Computed values

Fe2SrO4 (#74); PBEsol (remark: without LO-TO splitting); top zone-centre optical mode 558 cm⁻¹